Computed values

Formula; Space group; Functional; Lattice vibrational entropy at 50 K [J/(mol K)]; Lattice vibrational entropy at 100 K [J/(mol K)]; Lattice vibrational entropy at 200 K [J/(mol K)]; Lattice vibrational entropy at 298 K [J/(mol K)]; Lattice vibrational entropy at 600 K [J/(mol K)]; Lattice vibrational entropy at 1000 K [J/(mol K)]; expt.
Zn2Mn3O8; P63mc; r²SCAN+U; 8; 39; 122; 203; 391; 547; -
monoclinic Ga2S2Se2Zn; C2, No. 5; r2SCAN; 25.2; 74.9; 161.0; 221.9; 338.8; 427.0; -
cubic ordered GaAs0.75P0.25; P-43m, No. 215; r2SCAN; 6.0; 19.2; 43.4; 61.0; 94.2; 119.2; -
trigonal AgO6TaTe; P-31c, No. 163; r2SCAN; 31.5; 72.9; 144.9; 206.1; 339.3; 448.2; -
cinnabar-type HgSe; P3221; r²SCAN+rVV10; 24.8; 48.6; 79.2; 98.2; 132.6; 158.0; HgSe (F-43m): standard entropy 94.14 J/(mol K)
cubic CdCl3Cs; -; r²SCAN+rVV10; 42.5; 99.5; 175.0; 222.0; 308.0; 371.0; -
AlF3; Im-3; r2SCAN; 2.4; 12.4; 40.4; 66.8; 125.6; 174.0; AlF3 (hexagonal, R-3c): standard entropy 66.4 J/(mol K) (298 K)
monoclinic MoO2Rb2S2; C2/c, No. 15; r²SCAN+rVV10; 39.9; 97.3; 179.9; 236.6; 347.9; 434.7; -